Calculated properties

- LaFeSi (lanthanum iron silicide) [No. 129], gap: HSE06, wavelength: 365, period: 100, width: 30, height: 150: r²SCAN, with independent particles index of refraction of the film at 365 nm 3.01, thin-film extinction coefficient (k) at λ = 365 nm 2.34
- intermetallic Ti₄Co₃Ni [No. 166]: r²SCAN Ti 3d projected DOS at the Fermi level (states/eV per Ti atom) 0.72, Co 3d projected DOS at the Fermi level (states/eV per Co atom) 0.23, Ni 3d projected DOS at the Fermi level (states/eV per Ni atom) 0.44